DFT results

According to r²SCAN, Co3Ga (space group P4/mmm) has a net magnetic moment of 4.93 μB per formula unit.

According to HSE06, Ca2Sb2O5 (space group P2_1/m, monoclinic) has a total spin moment of 0.00 μB per formula unit.

At the rev-vdW-DF2+U level, Y2CoTiO6 (space group Fm-3m) (remark: another spin order may be lower) shows a total magnetic moment of 0.83 μB/formula unit.

At the LDA (VWN) level, Co3ZnC (space group Pm-3m, cubic) (remark: other calculations of this phase find no net moment) shows a total spin moment per formula unit of 0.91 μB.

According to OFR2, TiVS4 (space group P2/m, monoclinic) (remark: another spin order may be lower) has a magnetic moment per formula unit of 1.04 μB.

At the PBE level, TmRhTe (space group F-43m) (remark: 4f moments left out) shows a total spin moment per formula unit of 0.00 μB.

According to r²SCAN, Y3Co13B2 (space group P6/mmm, hexagonal) has a magnetic moment per formula unit of 17.37 μB.

At the r²SCAN level, TiTaO4 (space group I-4m2) shows a total magnetic moment of 0.78 μB per formula unit.

At the r²SCAN level, ZrMoCo4Ga2 (space group P4/mmm, tetragonal) shows a total magnetic moment per formula unit of 4.0 μB.

At the rev-vdW-DF2 level, PbB2O3F2 (space group P31m, trigonal) shows a net magnetic moment per f.u. of 0.00 Bohr magnetons.

According to r²SCAN, Ca7In3O2 (space group Cmmm, orthorhombic) (remark: the magnetic order is undecided) has a magnetic moment per formula unit of 0.26 μB.

According to HSE06, rock-salt MgSe (space group Fm-3m) has a total magnetic moment of 0.00 μB per formula unit.

According to r²SCAN, V2AuGe (space group P4/mmm, tetragonal) has a total magnetic moment of 0.00 μB/formula unit.

According to r²SCAN, Ca2MnCo2Ge5 (space group Ibam, orthorhombic) has a magnetic moment per formula unit of 0.00 μB.

At the HSE06 level, Hg3W2O9 (space group P21/m) shows a net magnetic moment of 0.00 μB per formula unit.

According to r²SCAN, Cd3Zn3(BO3)4 (space group R3, rhombohedral) has a magnetic moment per formula unit of 0.00 μB.

According to LDA, CrRh2Sn (space group I4/mmm, tetragonal) has a total magnetic moment of 0.00 μB per formula unit.

According to PBEsol, Pr2AuO4 (space group I4/mmm) (remark: another spin order may be lower) has a total spin moment of 3.81 μB/formula unit.

At the HSE06 level, chalcopyrite MgSiAs2 (space group I-42d) shows a magnetic moment of 0.00 μB/formula unit.

At the PBEsol level, FePtNi2 (space group Pmmm, orthorhombic) (remark: another spin order may be lower) shows a magnetic moment of 4.28 μB/formula unit.

According to r2SCAN+rVV10, TaV (space group Pm-3m, cubic) has a net magnetic moment per f.u. of 0.00 Bohr magnetons.

At the HSE06 level, TiVO4 (space group I-4m2, tetragonal) shows a net magnetic moment of 1.00 μB/formula unit.

At the r2SCAN+rVV10 level, BaCdSe2 (space group P3m1) shows a magnetic moment of 0.00 μB per formula unit.

According to TM, CrAg5 (space group Cmmm, orthorhombic) (remark: another spin order may be lower) has a magnetic moment of 4.32 μB/formula unit.